We ran r2SCAN on Li3LaBi2 in P-3m1 (at 300 K) and found that its a-axis phonon thermal conductivity κph is 3.9 W/(m·K), its phonon thermal conductivity along b is 3.9 W/(m·K) and its lattice thermal conductivity along [001] is 3.1 W/(m·K).
When C on O's site next to interstitial H in beta-Ga2O3 in C2/m is calculated with HSE06 (remark: C_O–H_i(+5) may not be converged; the host may rearrange around C_O–H_i(+5)), the Eb ((C_O-H_i)^{5+} from C_O^{4+} + H_i^{1+}, energy cost of separating the pair) is -1.37 eV.